{"compound": "Y2Mg3Au4", "space_group": "P-3m1", "method": "r2SCAN", "nearest-neighbour Au–Au distance [Å]": 2.77, "distance between the nearest magnesium and gold atoms [Å]": 2.78, "distance between the nearest yttrium and gold atoms [Å]": 2.95}
{"compound": "Rb3PtO2", "space_group": "No. 58", "method": "r2SCAN+rVV10", "distance between the nearest platinum and oxygen atoms [Å]": 1.94, "distance between the nearest rubidium and oxygen atoms [Å]": 2.68}
{"compound": "Cr3NiP4", "space_group": "Pm", "method": "r2SCAN", "distance between the nearest chromium and phosphorus atoms [Å]": 2.28, "distance between the nearest nickel and phosphorus atoms [Å]": 2.31}
{"compound": "SrSmAlO4", "space_group": "No. 107", "method": "r2SCAN", "distance between the nearest aluminum and oxygen atoms [Å]": 1.86, "distance between the nearest samarium and oxygen atoms [Å]": 2.37, "distance between the nearest strontium and oxygen atoms [Å]": 2.39}
{"compound": "Y4MnSe7", "space_group": "No. 8", "method": "r2SCAN+rVV10", "distance between the nearest manganese and selenium atoms [Å]": 2.63, "distance between the nearest yttrium and selenium atoms [Å]": 2.77}
{"compound": "rocksalt germanium monosulfide", "method": "r2SCAN", "distance between the nearest germanium and sulfur atoms [Å]": 2.70}
{"compound": "LaMg10Zn2", "space_group": "Fmmm", "method": "r2SCAN", "distance between the nearest magnesium and zinc atoms [Å]": 2.83, "nearest-neighbour Mg–Mg distance [Å]": 2.85, "distance between the nearest lanthanum and magnesium atoms [Å]": 3.52}
{"compound": "Lu2FeS4", "space_group": "No. 227", "method": "r2SCAN", "distance between the nearest iron and sulfur atoms [Å]": 2.39, "distance between the nearest lutetium and sulfur atoms [Å]": 2.67}
{"compound": "La2Rh6SnB", "space_group": "R-3m", "method": "r2SCAN", "distance between the nearest rhodium and boron atoms [Å]": 2.06, "distance between the nearest rhodium and tin atoms [Å]": 2.64, "distance between the nearest lanthanum and rhodium atoms [Å]": 3.00}
{"compound": "ordered Mg0.5Zn0.5Pd3", "space_group": "No. 123", "method": "r2SCAN", "nearest-neighbour Pd–Pd distance [Å]": 2.71, "distance between the nearest palladium and zinc atoms [Å]": 2.74, "distance between the nearest magnesium and palladium atoms [Å]": 2.75}
{"compound": "NbIr5Ga4", "space_group": "P4/mmm", "method": "r2SCAN", "distance between the nearest iridium and gallium atoms [Å]": 2.59, "distance between the nearest niobium and iridium atoms [Å]": 2.83}
{"compound": "TlCrSnS4", "space_group": "No. 6", "method": "r2SCAN+rVV10", "distance between the nearest chromium and sulfur atoms [Å]": 2.43, "distance between the nearest tin and sulfur atoms [Å]": 2.53, "distance between the nearest thallium and sulfur atoms [Å]": 3.17}
{"compound": "Ta4WMn5", "space_group": "P4/mmm", "method": "r2SCAN", "distance between the nearest tungsten and manganese atoms [Å]": 2.59, "distance between the nearest tantalum and manganese atoms [Å]": 2.61}
{"compound": "Hf4VN4", "space_group": "No. 87", "method": "r2SCAN", "distance between the nearest hafnium and nitrogen atoms [Å]": 2.17, "distance between the nearest vanadium and nitrogen atoms [Å]": 2.20}
{"compound": "Cs3Y2USe6", "space_group": "C2/m", "method": "r2SCAN+rVV10", "distance between the nearest yttrium and selenium atoms [Å]": 2.90, "distance between the nearest uranium and selenium atoms [Å]": 2.96, "distance between the nearest cesium and selenium atoms [Å]": 3.54}
{"compound": "ordered ZrNiPdIn0.5Al0.5", "space_group": "No. 115", "method": "r2SCAN", "distance between the nearest nickel and aluminum atoms [Å]": 2.69, "distance between the nearest zirconium and nickel atoms [Å]": 2.69, "distance between the nearest zirconium and palladium atoms [Å]": 2.69, "distance between the nearest palladium and indium atoms [Å]": 2.82}
{"compound": "Pu2O5", "space_group": "No. 15", "method": "r2SCAN", "distance between the nearest plutonium and oxygen atoms [Å]": 1.84}
{"compound": "Fr2Np2O7", "space_group": "No. 12", "method": "r2SCAN", "distance between the nearest neptunium and oxygen atoms [Å]": 1.83, "distance between the nearest francium and oxygen atoms [Å]": 3.01}
{"compound": "Li3MnU2Se6", "space_group": "No. 12", "method": "r2SCAN", "distance between the nearest lithium and selenium atoms [Å]": 2.79, "distance between the nearest manganese and selenium atoms [Å]": 2.79, "distance between the nearest uranium and selenium atoms [Å]": 2.86}
{"compound": "Ca2Cu4GaSi3", "space_group": "No. 99", "method": "r2SCAN", "distance between the nearest copper and silicon atoms [Å]": 2.36, "distance between the nearest copper and gallium atoms [Å]": 2.45, "distance between the nearest calcium and silicon atoms [Å]": 3.11}
{"compound": "Y3RuIn3Si2", "space_group": "No. 189", "method": "r2SCAN", "distance between the nearest indium and silicon atoms [Å]": 2.79, "distance between the nearest ruthenium and indium atoms [Å]": 2.79, "distance between the nearest yttrium and ruthenium atoms [Å]": 2.95}
{"compound": "Ca2IrAgN", "space_group": "P4/mmm", "method": "r2SCAN", "distance between the nearest iridium and nitrogen atoms [Å]": 1.88, "distance between the nearest calcium and nitrogen atoms [Å]": 2.53, "distance between the nearest calcium and silver atoms [Å]": 3.15}
{"compound": "Sc6InAl3", "space_group": "P21/m", "method": "r2SCAN", "distance between the nearest scandium and aluminum atoms [Å]": 2.86, "distance between the nearest scandium and indium atoms [Å]": 2.91, "nearest-neighbour Sc–Sc distance [Å]": 2.97}
{"compound": "SrPdSn6", "space_group": "No. 38", "method": "r2SCAN", "distance between the nearest palladium and tin atoms [Å]": 2.83, "nearest-neighbour Sn–Sn distance [Å]": 3.00, "distance between the nearest strontium and tin atoms [Å]": 3.49}